Computed values

| Formula | Space group | Functional | Result |
|---|---|---|---|
| rhombohedral Ho₃CeK₄O₈ | R3̄m | r2SCAN+U | first-neighbor distance r(Ho–O) 2.29 Å; first-neighbor distance r(Ce–O) 2.39 Å; first-neighbor distance r(K–O) 2.74 Å |
| tetragonal Pd₄YCa₃ | P4/mmm | DFT-r2SCAN | first-neighbor distance r(Y–Pd) 2.96 Å; first-neighbor distance r(Ca–Pd) 3.03 Å |
| Li2MgPd3O8 | R-3m | DFT-r2SCAN | first-neighbor distance r(Li–O) 1.95 Å; first-neighbor distance r(Pd–O) 2.01 Å; first-neighbor distance r(Mg–O) 2.06 Å |
| cubic SnNi₄Mg | F4̄3m | DFT-r2SCAN | minimum Ni–Ni interatomic distance 2.40 Å; first-neighbor distance r(Mg–Ni) 2.82 Å; first-neighbor distance r(Ni–Sn) 2.82 Å |